Calculated properties

r2SCAN+rVV10 run on amorphous Si27.7Al14.3O20.3N37.7 (remark: a learned potential made the glass) finished: density = 3.008 g/cm³, E-modulus = 202.657 GPa, mean cation coordination number = 4.103, mean nearest-neighbour bond distance = 1.766 Å, ΔE_form = -1.753 eV per atom